Simulation summary

[r²SCAN+rVV10] rhombohedral PtS₂ [R3̄m, #166]: monolayer E_vac − E_VBM = 6.68 eV, electron affinity of an isolated layer = 4.62 eV, monolayer thickness between outermost atomic centers = 2.49 angstrom, layer strain upon isolation from the bulk = 0.0 %, basal spacing of the crystal = 6.19 angstrom, nearest atom-pair distance across the interlayer gap = 3.69 angstrom